DFT results

MgIn2Sn2 (space group P4/mbm)
functional: r2SCAN
EFG tensor eigenvalue V$_{zz}$ for Mg: 1.75 ×10²¹ V/m²
EFG asymmetry parameter η at the Mg site: 0.00
Mg quadrupolar coupling constant C$_{Q}$ (absolute value): 8.44 MHz
highest pure quadrupole resonance frequency of magnesium: 2.53 MHz
EFG tensor eigenvalue V$_{zz}$ for In: -4.08 ×10²¹ V/m²
EFG asymmetry parameter η at the In site: 0.72

Tl2Ba2CuO6 (space group Cmce)
functional: r2SCAN+U
EFG tensor eigenvalue V$_{zz}$ for Tl: -68.8 ×10²¹ V/m²
EFG asymmetry parameter η at the Tl site: 0.18
EFG tensor eigenvalue V$_{zz}$ for Ba: 1.11 ×10²¹ V/m²
EFG asymmetry parameter η at the Ba site: 0.88
Ba quadrupolar coupling constant C$_{Q}$ (absolute value): 6.34 MHz
highest pure quadrupole resonance frequency of barium: 3.56 MHz

In2RhS4 (space group Imma)
functional: r2SCAN
EFG tensor eigenvalue V$_{zz}$ for Rh: 0.86 ×10²¹ V/m²
EFG asymmetry parameter η at the Rh site: 0.77

CaIr$_{2}$GaGe (calcium iridium gallium germanide) (space group P4/nmm, No. 129)
functional: r2SCAN
EFG tensor eigenvalue V$_{zz}$ for Ca: 0.92 ×10²¹ V/m²
EFG asymmetry parameter η at the Ca site: 0.00
Ca quadrupolar coupling constant C$_{Q}$ (absolute value): 0.907 MHz
highest pure quadrupole resonance frequency of calcium: 0.194 MHz
EFG tensor eigenvalue V$_{zz}$ for Ga: -1.41 ×10²¹ V/m²
EFG asymmetry parameter η at the Ga site: 0.00

TiW3 (space group P4/mmm)
functional: r2SCAN
EFG tensor eigenvalue V$_{zz}$ for Ti: -0.07 ×10²¹ V/m²
EFG asymmetry parameter η at the Ti site: 0.00
Ti quadrupolar coupling constant C$_{Q}$ (absolute value): 0.416 MHz
highest pure quadrupole resonance frequency of titanium: 0.089 MHz

Pr$_{3}$MoO$_{7}$ (praseodymium molybdenum oxide) (space group P2$_{1}$2$_{1}$2$_{1}$, No. 19)
functional: r2SCAN+U
EFG tensor eigenvalue V$_{zz}$ for Mo: -3.22 ×10²¹ V/m²
EFG asymmetry parameter η at the Mo site: 0.36
Mo quadrupolar coupling constant C$_{Q}$ (absolute value): 1.71 MHz
highest pure quadrupole resonance frequency of molybdenum: 0.502 MHz

intermetallic BaAgIn$_{5}$ (space group P4/mmm, No. 123)
functional: r2SCAN
EFG tensor eigenvalue V$_{zz}$ for Ba: 2.02 ×10²¹ V/m²
EFG asymmetry parameter η at the Ba site: 0.00
Ba quadrupolar coupling constant C$_{Q}$ (absolute value): 11.5 MHz
highest pure quadrupole resonance frequency of barium: 5.76 MHz

SiTe$_{2}$ (space group Ibam, No. 72)
functional: r2SCAN+rVV10
EFG tensor eigenvalue V$_{zz}$ for Si: 0.37 ×10²¹ V/m²
EFG asymmetry parameter η at the Si site: 0.83
EFG tensor eigenvalue V$_{zz}$ for Te: -55.4 ×10²¹ V/m²
EFG asymmetry parameter η at the Te site: 0.49

ZrTiZnN (zirconium titanium zinc nitride) (space group Cmcm, No. 63)
functional: r2SCAN
EFG tensor eigenvalue V$_{zz}$ for N: -0.72 ×10²¹ V/m²
EFG asymmetry parameter η at the N site: 0.32
N quadrupolar coupling constant C$_{Q}$ (absolute value): 0.357 MHz
highest pure quadrupole resonance frequency of nitrogen: 0.297 MHz

ordered Na$_{2}$Se$_{0.5}$S$_{0.5}$ (space group I4$_{1}$/amd, No. 141)
functional: r2SCAN+rVV10
EFG tensor eigenvalue V$_{zz}$ for Na: -0.097 ×10²¹ V/m²
EFG asymmetry parameter η at the Na site: 0.77
Na quadrupolar coupling constant C$_{Q}$ (absolute value): 0.244 MHz
highest pure quadrupole resonance frequency of sodium: 0.134 MHz
EFG tensor eigenvalue V$_{zz}$ for Se: -0.59 ×10²¹ V/m²
EFG asymmetry parameter η at the Se site: 0.00

CaMnO(BO$_{3}$) (space group Pnma, No. 62)
functional: r2SCAN+U
EFG tensor eigenvalue V$_{zz}$ for Ca: 3.05 ×10²¹ V/m²
EFG asymmetry parameter η at the Ca site: 0.24
Ca quadrupolar coupling constant C$_{Q}$ (absolute value): 3.01 MHz
highest pure quadrupole resonance frequency of calcium: 0.642 MHz
EFG tensor eigenvalue V$_{zz}$ for Mn: -3.01 ×10²¹ V/m²
EFG asymmetry parameter η at the Mn site: 0.57

intermetallic MgTaPd$_{14}$ (space group P4/mmm, No. 123)
functional: r2SCAN
EFG tensor eigenvalue V$_{zz}$ for Mg: -0.10 ×10²¹ V/m²
EFG asymmetry parameter η at the Mg site: 0.00
Mg quadrupolar coupling constant C$_{Q}$ (absolute value): 0.492 MHz
highest pure quadrupole resonance frequency of magnesium: 0.148 MHz
EFG tensor eigenvalue V$_{zz}$ for Ta: -5.83 ×10²¹ V/m²
EFG asymmetry parameter η at the Ta site: 0.00

Ca$_{2}$ZnAs$_{2}$ (calcium zinc arsenide) (space group Ibam, No. 72)
functional: r2SCAN
EFG tensor eigenvalue V$_{zz}$ for Ca: -1.04 ×10²¹ V/m²
EFG asymmetry parameter η at the Ca site: 0.02
Ca quadrupolar coupling constant C$_{Q}$ (absolute value): 1.03 MHz
highest pure quadrupole resonance frequency of calcium: 0.221 MHz
EFG tensor eigenvalue V$_{zz}$ for Zn: 1.01 ×10²¹ V/m²
EFG asymmetry parameter η at the Zn site: 0.55

YTa3C4 (space group Cmmm)
functional: r2SCAN
EFG tensor eigenvalue V$_{zz}$ for Y: 1.37 ×10²¹ V/m²
EFG asymmetry parameter η at the Y site: 0.44

La2YScO (space group P4/mmm)
functional: r2SCAN+rVV10
EFG tensor eigenvalue V$_{zz}$ for La: -13.2 ×10²¹ V/m²
EFG asymmetry parameter η at the La site: 0.19
La quadrupolar coupling constant C$_{Q}$ (absolute value): 65.9 MHz
highest pure quadrupole resonance frequency of lanthanum: 14.1 MHz
EFG tensor eigenvalue V$_{zz}$ for Y: -13.2 ×10²¹ V/m²
EFG asymmetry parameter η at the Y site: 0.00

Fr2KZrOF5 (space group I4mm)
functional: r2SCAN
EFG tensor eigenvalue V$_{zz}$ for Fr: -9.60 ×10²¹ V/m²
EFG asymmetry parameter η at the Fr site: 1
EFG tensor eigenvalue V$_{zz}$ for K: -1.11 ×10²¹ V/m²
EFG asymmetry parameter η at the K site: 0.00
K quadrupolar coupling constant C$_{Q}$ (absolute value): 1.62 MHz
highest pure quadrupole resonance frequency of potassium: 0.812 MHz